Ti5Mn4Ga (No. 123)
functional: r²SCAN
mean atoms-in-molecules (AIM) basin volume for Ti: 10.5 Å³
mean atoms-in-molecules (AIM) basin volume for Mn: 17.1 Å³
mean atoms-in-molecules (AIM) basin volume for Ga: 18.9 Å³

Ba4CeTh3As8 (R-3m)
functional: r2SCAN+rVV10
mean atoms-in-molecules (AIM) basin volume for Ba: 28.4 Å³
mean atoms-in-molecules (AIM) basin volume for Ce: 21.3 Å³
mean atoms-in-molecules (AIM) basin volume for Th: 23.8 Å³
mean atoms-in-molecules (AIM) basin volume for As: 37.0 Å³

Ti3NbPd (No. 12)
functional: r²SCAN
mean atoms-in-molecules (AIM) basin volume for Ti: 13.2 Å³
mean atoms-in-molecules (AIM) basin volume for Nb: 21.6 Å³
mean atoms-in-molecules (AIM) basin volume for Pd: 21.7 Å³

CaCu4S3 (Cmcm)
functional: r²SCAN
mean atoms-in-molecules (AIM) basin volume for Ca: 13.9 Å³
mean atoms-in-molecules (AIM) basin volume for Cu: 12.0 Å³
mean atoms-in-molecules (AIM) basin volume for S: 22.9 Å³

NiPtCuAl (F-43m)
functional: r²SCAN
mean atoms-in-molecules (AIM) basin volume for Ni: 12.9 Å³
mean atoms-in-molecules (AIM) basin volume for Pt: 22.0 Å³
mean atoms-in-molecules (AIM) basin volume for Cu: 10.5 Å³
mean atoms-in-molecules (AIM) basin volume for Al: 5.2 Å³

PdCu4 (P42/m)
functional: r²SCAN
mean atoms-in-molecules (AIM) basin volume for Pd: 15.4 Å³
mean atoms-in-molecules (AIM) basin volume for Cu: 11.4 Å³

gamma-sodium tetrahydridoborate
functional: r²SCAN
mean atoms-in-molecules (AIM) basin volume for Na: 9.4 Å³
mean atoms-in-molecules (AIM) basin volume for B: 3.8 Å³
mean atoms-in-molecules (AIM) basin volume for H: 10.1 Å³

magnesium silicon diphosphide (No. 33)
functional: r²SCAN
mean atoms-in-molecules (AIM) basin volume for Mg: 6.8 Å³
mean atoms-in-molecules (AIM) basin volume for Si: 8.8 Å³
mean atoms-in-molecules (AIM) basin volume for P: 34.1 Å³

Ca2LaGaN (No. 123)
functional: r²SCAN
mean atoms-in-molecules (AIM) basin volume for Ca: 15.0 Å³
mean atoms-in-molecules (AIM) basin volume for La: 25.0 Å³
mean atoms-in-molecules (AIM) basin volume for Ga: 46.1 Å³
mean atoms-in-molecules (AIM) basin volume for N: 18.1 Å³

Ru2BrCl5 (No. 59)
functional: r2SCAN+rVV10
mean atoms-in-molecules (AIM) basin volume for Ru: 13.0 Å³
mean atoms-in-molecules (AIM) basin volume for Br: 29.3 Å³
mean atoms-in-molecules (AIM) basin volume for Cl: 25.7 Å³

Mg8AgIn2 (No. 123)
functional: r²SCAN
mean atoms-in-molecules (AIM) basin volume for Mg: 11.5 Å³
mean atoms-in-molecules (AIM) basin volume for Ag: 47.1 Å³
mean atoms-in-molecules (AIM) basin volume for In: 53.4 Å³

Cu3AsS3 (No. 15)
functional: r²SCAN
mean atoms-in-molecules (AIM) basin volume for Cu: 13.5 Å³
mean atoms-in-molecules (AIM) basin volume for As: 18.0 Å³
mean atoms-in-molecules (AIM) basin volume for S: 21.7 Å³